Compound; Space group; System; Method; Remark; Result
LaNiCuIn₂; P4/nmm; -; r2SCAN; -; "unscreened Drude ħω_p 4.52 eV; minimum unscreened plasma energy over polarizations 3.65 eV; lowest-energy plasmon 11.75 eV; localized surface plasmon resonance quality factor −ε1/ε2 at 633 nm 0.23; opaque-surface solar absorptance α_sol 40 %; visible light transmittance of a 10 nm film 31 %"
Ti5NbPt2; P-4m2; (001) surface, ending in half a plane of Ti over Ti2Pt; r2SCAN; -; on-site magnetic moment μ of the outermost Ti atoms 0.57 Bohr magnetons
monoclinic GaTe; C2/m; Sb on Te's site, site 4i at 0.34 0 0.32, in the growth that favours it most; r²SCAN+rVV10 with HSE06 band edges; -; "formation energy in the 0 charge state with the Fermi level at the valence band maximum 0.93 eV; formation energy in the -1 charge state with the Fermi level at the valence band maximum 1.02 eV"
Rb₂UO₂Cl₄·2H₂O; P1̄; -; r²SCAN shifted to the HSE06 gap; -; "n(0) 1.63; clamped-ion dielectric permittivity ε(∞) 2.66; optical constant n at 589 nm 1.66; birefringence in the long-wavelength limit 0.018; refractive-index anisotropy at 589 nm 0.029; Abbe number 34"
RbKPo; I-4m2; -; HSE06; doubtful: it includes the strain energy of another functional's geometry; alloy formation enthalpy from the Fm3̄m parent compounds K₂Po and Rb₂Po 5.921 meV/atom
MoAs4; C2/c; -; r2SCAN; -; "lightness in the CIE L*a*b* color space 73; colour parameter a* -1; b* (CIELAB color) -3; chroma in the CIE L*a*b* colour space 3"
FeSiB; C2/m; -; r2SCAN; metallic, and in good metals electrons carry most of the heat; "bulk-to-shear modulus ratio 1.36; longitudinal wave speed cL 8.95 km/s; sound velocity vT (shear mode) 5.45 km/s; average sound velocity 6.02 km/s; ΘD 832 K; minimum lattice thermal conductivity 2.4 W/m-K"
ordered Hf₀.₈Zr₀.₂Se₂; -; freestanding sheet; optPBE-vdW; -; ionization energy 5.82 eV